{"formula": "Ag2GeHgS2SeTe", "sg": "No. 1", "case": "at the lattice parameters of Ag2HgSnS2TeSe", "xc": "DFT (r2SCAN)", "wavenumber of the lowest-lying optical phonon at the Brillouin zone centre (negative if imaginary) [cm-1]": 22.23}
{"formula": "Mg3O4Zn", "sg": "No. 121", "xc": "SOGGA", "average volume per atom [Å^3/atom]": 11.8}
{"formula": "Ba3Cu2K2S10Sb2", "sg": "No. 12", "xc": "r2SCAN+rVV10", "bulk elastic modulus [GPa]": 35}
{"formula": "CaCd2P2", "sg": "P-3m1", "case": "holes", "xc": "HSE06+SOC", "S (300 K, doping 1e+18 cm⁻³) [uV/K]": 501, "S (300 K, doping 1e+19 cm⁻³) [uV/K]": 309, "S (300 K, doping 1e+20 cm⁻³) [uV/K]": 141, "S (300 K, doping 1e+21 cm⁻³) [uV/K]": 36}
{"formula": "Cu2S2SiTe2Zn", "sg": "No. 5", "xc": "DFT (r2SCAN)", "conduction band edge slope dE_c/dT at 300 K with fixed lattice parameters [meV/K]": -0.22, "conduction band edge shift due to zero-point motion in a fixed cell [meV]": -38, "fixed-lattice ΔE_CBM(300 K) [meV]": -83}
{"formula": "AsAuBi", "sg": "No. 156", "xc": "DFT (r2SCAN)", "interband contribution to ε_2 at 0.5 eV": 63, "interband contribution to ε_2 at 0.75 eV": 71, "interband contribution to ε_2 at 1 eV": 97, "interband contribution to ε_2 at 1.25 eV": 81, "interband contribution to ε_2 at 1.5 eV": 50, "interband contribution to ε_2 at 2 eV": 20}
{"formula": "C3FS4Sc8", "sg": "No. 166", "xc": "DFT (r2SCAN)", "electric field gradient V_zz at C [×10²¹ V/m²]": -0.29, "carbon electric field gradient (EFG) asymmetry parameter": 0.67, "electric field gradient V_zz at F [×10²¹ V/m²]": -0.91, "fluorine electric field gradient (EFG) asymmetry parameter": 0.00}
{"formula": "SSc4Se5", "sg": "No. 12", "xc": "PET-OMAD-S (machine-learned potential)", "average volume per atom [Å^3/atom]": 22.7}
{"formula": "K3O9Os2Y", "sg": "No. 164", "xc": "DFT (r2SCAN)", "electric field gradient V_zz at Y [×10²¹ V/m²]": -4.04, "yttrium electric field gradient (EFG) asymmetry parameter": 0.00}
{"formula": "AlNaSe2", "sg": "No. 140", "case": "p-type transport", "xc": "HSE06+SOC", "S (600 K, doping 1e+18 cm⁻³) [uV/K]": 697, "S (600 K, doping 1e+19 cm⁻³) [uV/K]": 499, "S (600 K, doping 1e+20 cm⁻³) [uV/K]": 303, "S (600 K, doping 1e+21 cm⁻³) [uV/K]": 124}
{"formula": "iodine monochloride", "sg": "No. 63", "xc": "optB86b-vdW", "remark": "doubtful: it relaxed to a cell whose proportions differ from the given one's by over 8%", "wavenumber of the lowest-lying optical phonon at the Brillouin zone centre (negative if imaginary) [cm-1]": 52.58}
{"formula": "(C6H10N2)Cl2", "sg": "No. 2", "xc": "r2SCAN+rVV10", "single-crystal elastic constant C11 [GPa]": 22.1, "single-crystal elastic constant C12 [GPa]": 16.2, "single-crystal elastic constant C13 [GPa]": 21.5, "single-crystal elastic constant C22 [GPa]": 40.5, "single-crystal elastic constant C23 [GPa]": 26.8, "single-crystal elastic constant C33 [GPa]": 41.3}
{"formula": "Bi2InO6", "sg": "No. 150", "xc": "DFT (r2SCAN)", "CIE L*": 48, "color coordinate a*": 11, "CIELAB b*": -4, "CIE 1976 a,b chroma": 12}
{"formula": "BiHf2NaO6", "sg": "No. 146", "case": "under uniaxial strain of +3% in the [11-20] direction, other dimensions fixed", "xc": "MACE-MPA-0 (machine-learned potential)", "total energy per atom referenced to zero strain [meV per atom]": 8.321, "σ_uniaxial (tensile > 0) [GPa]": 6.146}
{"formula": "Cu3Sb4V2", "sg": "No. 194", "xc": "DFT (r2SCAN)", "shear modulus G [GPa]": 54, "modulus of elasticity in tension [GPa]": 136}
{"formula": "Cu4InSbSn2", "sg": "No. 25", "xc": "DFT-PBEsol", "wavenumber of the lowest-lying optical phonon at the Brillouin zone centre (negative if imaginary) [cm-1]": 47.72}
{"formula": "Ba2O6TlV", "sg": "No. 87", "xc": "DFT (r2SCAN)", "remark": "doubtful", "wavenumber of the lowest-lying optical phonon at the Brillouin zone centre (negative if imaginary) [cm-1]": 37.39, "orientationally averaged electronic relative permittivity ε_r,∞": 6.346, "directionally averaged long-wavelength refractive index": 2.519}
{"formula": "RbYO2", "sg": "R-3m", "xc": "DFT (r2SCAN)", "ΔE_hull [meV per atom]": 0.0, "E_coh per atom [eV atom⁻¹]": 5.59, "ρ [g/cm^3]": 5.02}
{"formula": "In3LaMgSr3", "sg": "No. 160", "xc": "PET-MAD-S 1.6 (machine-learned potential)", "average volume per atom [Å^3/atom]": 32.9}
{"formula": "rhombohedral boron carbide", "case": "Al_C center, Wyckoff 3a (0, 0, 0), at the chemical potential limit that most favors the defect", "xc": "r2SCAN with HSE06 band edges", "formation energy at the VBM for charge state +2 [eV]": -0.64, "formation energy at the VBM for charge state +1 [eV]": -1.13, "formation energy at the VBM for charge state 0 [eV]": -0.02, "formation energy at the VBM for charge state -1 [eV]": 2.02}
{"formula": "Al3CaLaO7", "sg": "No. 4", "xc": "DFT (r2SCAN)", "hole effective mass at 7° from the a axis [m_e]": 3.6, "effective mass of holes at 7° to the ab-plane normal [m_e]": 9.0, "hole effective mass along b [m_e]": 15}
{"formula": "sodium zinc fluoride", "sg": "No. 62", "xc": "DFT (r2SCAN)", "largest ω_LO among the polar modes [cm-1]": 503}
{"formula": "AlF6Fe", "sg": "No. 148", "xc": "r2SCAN+U shifted to the HSE06 gap", "threshold energy for direct absorption of 1 per micrometer [eV]": 5.63, "calculated absorption onset relative to the band gap [eV]": 0.01, "threshold energy for direct absorption of 10 per micrometer [eV]": 5.68, "direct absorption coefficient at 589 nm [per μm]": 0.00, "maximum theoretical PV efficiency for a 0.5-micrometer-thick absorber (direct absorption only) [%]": 0.0}
{"formula": "AgGeInTe4", "sg": "No. 82", "xc": "evGW0@r2SCAN", "calculated bandgap energy [eV]": 1.30}